monoclinic Ca2BiScO6 (space group #14) | r²SCAN | shear modulus G: 80.3 GPa | Young's modulus of elasticity: 204 GPa | Poisson's ratio σ: 0.27 | mass per unit volume: 5.56 g cm⁻³ | bulk modulus B: 145 GPa | A_U: 0.06
rhombohedral MgCu6Al8 (space group #148) | r²SCAN | shear modulus G: 64.4 GPa | Young's modulus of elasticity: 162 GPa | Poisson's ratio σ: 0.26 | mass per unit volume: 4.65 g cm⁻³ | bulk modulus B: 110 GPa | A_U: 0.65
Ca2SnBi2 (space group P63/mmc) | r²SCAN+rVV10 | shear modulus G: 12.0 GPa | Young's modulus of elasticity: 32.7 GPa | Poisson's ratio σ: 0.36 | mass per unit volume: 6.40 g cm⁻³ | bulk modulus B: 34.7 GPa | A_U: 0.70
orthorhombic Mg2Hg (space group #62) | r²SCAN | shear modulus G: 20.6 GPa | Young's modulus of elasticity: 54.4 GPa | Poisson's ratio σ: 0.32 | mass per unit volume: 6.60 g cm⁻³ | bulk modulus B: 50.6 GPa | A_U: 0.62
triclinic C20H24CuN2O4 (space group #2) | r²SCAN+rVV10 | shear modulus G: 8.1 GPa | Young's modulus of elasticity: 21.1 GPa | Poisson's ratio σ: 0.30 | mass per unit volume: 1.63 g cm⁻³ | bulk modulus B: 15.5 GPa | A_U: 6.8
SrCaSn4 (space group P-3m1) | r²SCAN | shear modulus G: 21 GPa | Young's modulus of elasticity: 54 GPa
trigonal YMgNi2Ge2 (space group #164) | r²SCAN | shear modulus G: 60.9 GPa | Young's modulus of elasticity: 155 GPa | Poisson's ratio σ: 0.27 | mass per unit volume: 6.38 g cm⁻³ | bulk modulus B: 110 GPa | A_U: 0.64
triclinic Cu3AgP8 (space group #1) | r²SCAN | shear modulus G: 37 GPa | Young's modulus of elasticity: 94 GPa
ScNbGaC (space group P-6m2) | r²SCAN | shear modulus G: 97 GPa | Young's modulus of elasticity: 236 GPa
orthorhombic CsBr3 (space group #62) | r²SCAN+rVV10 | shear modulus G: 3.9 GPa | Young's modulus of elasticity: 10.6 GPa | Poisson's ratio σ: 0.36 | mass per unit volume: 4.08 g cm⁻³ | bulk modulus B: 12.1 GPa | A_U: 2.3
trigonal Cd4Ta2O9 (space group #165) | r²SCAN | shear modulus G: 45 GPa | Young's modulus of elasticity: 122 GPa
triclinic YZr3Ni5Sb5 (space group #1) | r²SCAN | shear modulus G: 67 GPa | Young's modulus of elasticity: 166 GPa